Task: estimate the PBEsol+DMFT result for Pt3 Ti2 [Cmcm].
Answer: Sommerfeld constant 7.325 mJ/(mol K²)

Task: estimate the PBEsol+DMFT result for Cu2 Pb1 S2 Te1 [Imm2] (pressurized to 0.5 GPa).
Answer: Sommerfeld constant 11.544 mJ/(mol K²)

Task: estimate the PBEsol+DMFT result for C15 TaCo2 [Fd-3m].
Answer: Sommerfeld constant 19.548 mJ/(mol K²)

Q: What does PBEsol+DMFT give for Ag1 Lu2 Pd1 [P4/mmm]?
A: The Sommerfeld constant is 6.012 mJ/(mol K²).